Calculated properties

## TiCuSiP in P4/nmm, No. 129
DFT (LDA) results
unit cell volume (8 atoms): 104.1 Å³